At the r2SCAN level, monoclinic Y5Si2O12 [C2/m] shows a mean interatomic distance between yttrium and its 6 nearest neighbouring atoms of 2.293 Å.